DFT results

formula; space group; theory; result
Ta11Nb5; Pm; DFT (r2SCAN); "shear modulus 55.4 GPa; modulus of elasticity 152 GPa; transverse contraction ratio 0.37; crystallographic density D_x 14.1 g/cm3; hydrostatic bulk modulus 195 GPa; universal elastic anisotropy index 0.00"
Gd3Ga2; P4/mbm; DFT (r2SCAN); "shear modulus 35 GPa; modulus of elasticity 87 GPa"
MnAu2Zn8; Immm; DFT (r2SCAN); "shear modulus 23.7 GPa; modulus of elasticity 65.9 GPa; transverse contraction ratio 0.39; crystallographic density D_x 9.73 g/cm3; hydrostatic bulk modulus 97.7 GPa; universal elastic anisotropy index 8.3"
GeTa2O6; Cc; r2SCAN+rVV10; "shear modulus 74 GPa; modulus of elasticity 186 GPa"